Simulation summary

Within r2SCAN, Ni5Zn4 [I4/mmm] is found to have a J_s of 0.067 T and a spin polarization at E_F of -28 %.
Within r2SCAN, monoclinic Co₃Sn₅Ge [C2/m] is found to have an avg. Bader vol. (Co) of 14.6 Å^3, an avg. Bader vol. (Sn) of 24.2 Å^3 and an avg. Bader vol. (Ge) of 21.1 Å^3.
Within r2SCAN, monoclinic Sr₂IrGa₂ [C2/m] is found to have a single-crystal elastic constant C46 of 5.3 GPa.
orthorhombic HfVW [Imma] was studied in r2SCAN, where its colour parameter L* equals 83, its a* coordinate in CIELAB color space equals -3, its b* (CIELAB color) equals 1 and its C* equals 3.
Ca2CoC [I-42d] was studied in r2SCAN, where its avg. Bader vol. (Ca) equals 19.3 Å^3, its avg. Bader vol. (Co) equals 31.2 Å^3 and its avg. Bader vol. (C) equals 18.5 Å^3.
cubic Y₆Zn₂₃ [Fm3̄m] was studied in r2SCAN, where its pressure coefficient of the highest-frequency mode equals 4.9 cm-1/GPa, its Grüneisen parameter γ_i of the highest-wavenumber mode equals 1.80, its smallest Gruneisen parameter of phonon modes at 50 cm-1 and above equals 1.4 and its K equals 84 GPa.
Within r2SCAN, tetragonal ordered Ga₀.₂In₀.₈N [I4/m] is found to have a bulk elastic modulus of 192 GPa.
Mg2Ga6Sn [Imm2] was studied in r2SCAN, where its main component V_zz of the EFG tensor at Sn equals 3.71 ×10²¹ V/m² and its tin electric field gradient (EFG) asymmetry parameter equals 0.14.
Within r2SCAN, tetragonal Mn₃GeN [I4/mcm] is found to have a Re(ε) at 633 nm of 0.15 and an imaginary dielectric function ε_2(633 nm) of 19.
orthorhombic La₂PtCu [Amm2] was studied in r2SCAN, where its per-atom electron population of the occupied Cu(3d) states equals 9.7 and its band center ε_3d − E_F of occupied Cu states equals -3.19 eV.
Interstitial Se in MgZnSe2 [Pmc21] (in the growth that favours it most) was studied in r²SCAN+rVV10 with HSE06 band edges (remark: further charges may be stable), where its formation energy E_f of the defect with charge 0 for a Fermi level at the top of the valence band equals 1.15 eV and its formation energy E_f of the defect with charge -2 for a Fermi level at the top of the valence band equals 6.58 eV.
Cu2MgO4 [I41/amd] was studied in HSE06, where its optical permittivity ε_opt equals 4.88, its index of refraction equals 2.21, its birefringence Δn equals 0.761, its normal-incidence reflectance below the band gap equals 0.142 and its electronic polarisability equals 10.6 Å³ per formula unit.